Calculated properties

Crystal	Symmetry	Case	Functional	Result
ordered ZnSe₀.₁₂₅Te₀.₈₇₅	No. 156	-	TASK	direction-averaged hole mass mh (harmonic mean) 0.344 m₀
Cu₃NbSe₃Te	No. 160	-	PBEsol	direction-averaged hole mass mh (harmonic mean) 0.482 m₀; polycrystalline shear modulus in the Voigt-Reuss-Hill approximation 25.60 GPa; Hill Young's modulus EH 63.34 GPa; single-crystal elastic constant C11 69.75 GPa; single-crystal elastic constant C12 20.45 GPa
Rb₂Cs₂Zn₄AsP₃	No. 8	-	PBEsol	direction-averaged hole mass mh (harmonic mean) 0.162 m₀; polycrystalline shear modulus in the Voigt-Reuss-Hill approximation 25.71 GPa; Hill Young's modulus EH 62.82 GPa; highest Gamma-point phonon wavenumber of the calculated cell 333.9 cm^-1; ΔH_mix relative to RbCsZn₂P₂ (P3̄m1) and RbCsZn₂As₂ (P3̄m1) 2.825 meV per atom; Poisson's ratio (Hill) 0.222
AuInSnTe4	I-4	on the lattice of AgInSnTe4	r2SCAN	direction-averaged hole mass mh (harmonic mean) 0.144 m₀